| Formula | Space group | Functional | Result |
|---|---|---|---|
| TiW2Sn | #40 | DFT (PBEsol) | cell volume (Z = 4) 263.8 Å³ |
| BaSr5Ti4O14 | #65 | SevenNet-0 (machine-learned potential) | cell volume 647.0 Å³; number of formula units Z 2 |
| CsTlClI | P4mm | PET-MAD-S 1.6 (machine-learned potential) | cell volume 183.6 Å³; number of formula units Z 1 |
| Mg2CdZnO4 | #38 | MACE-MPA-0 (machine-learned potential) | cell volume 224.2 Å³; number of formula units Z 2 |
| Ba2ZrHfO6 | #123 | MS0 | cell volume 146.6 Å³; number of formula units Z 1 |
| MgIrSb2 | #160 | DFT (PBE) | cell volume (hexagonal axes) 355.1 Å³; number of atoms in the cell 12 |
| CsBrF2 | #123 | HSE06 hybrid DFT | cell volume (4 atoms) 110.6 Å³; volume per atom 27.64 Å³ |
| Ni5PtAl2 | I4/mmm | PET-OMat-S (machine-learned potential) | cell volume (16 atoms) 191.6 Å³ |
| WCoPt6 | #69 | EAM (force field) | cell volume 472.5 Å³; number of atoms in the cell 32 |
| CClN | #107 | r2SCAN+rVV10 | cell volume 137.1 Å³; number of atoms in the cell 6 |
| TaMoCN | #44 | rMS-RPBEl | cell volume 84.87 Å³; number of formula units Z 2; volume per atom 10.61 Å³ |
| Fe2Rh5Ni | #139 | MACE-MPA-0 (machine-learned potential) | cell volume 217.1 Å³; number of atoms in the cell 16 |